We ran r²SCAN on the Ta-Co-Ga-Al compound Ta4Co8Ga3Al (Pm-3m, No. 221) and found that its cell volume V is 206.9 Å³ and its number of atoms in the cell is 16. When the Sc-Hf-Co compound ScHfCo4 (F-43m, No. 216) is calculated with PBEsol, the cell volume V (24 atoms) is 306.6 Å³. We ran PBEsol on the Co-Fe-Pd compound CoFe8Pd3 (P2/m, No. 10) and found that its conventional cell volume is 146.9 Å³, its number of formula units Z is 1 and its volume per atom is 12.24 Å³. We ran r²SCAN on the V-Pd compound V4Pd (Fmmm, No. 69) and found that its unit cell volume (Z = 4) is 271.3 Å³.